Calculated properties

Mo0.629W0.371Se2 in R3m, random alloy by r2SCAN+rVV10 -> V/N 20.7 Å3/atom
wurtzite BeS in P63mc, No. 186, -1.5% (11-20) biaxial strain by DFT (r2SCAN) -> V/N 14.2 Å3/atom
Mg4VO5 in I4/m, spins parallel by DFT (r2SCAN) -> V/N 9.5 Å3/atom
AuCoO2 in P63/mmc by MS-PBEl -> V/N 11.1 Å3/atom
Zn2AlBiO6 in R3, No. 146, -3% (11-20) biaxial strain by DFT (r2SCAN) -> V/N 10.4 Å3/atom
BaCu11 in I41/amd by DFT (r2SCAN) -> V/N 14.2 Å3/atom
LiCaBi in F-43m by DFT (r2SCAN) -> V/N 31.4 Å3/atom
cubic ScPb2TaO6 by BEEF-vdW -> V/N 13.9 Å3/atom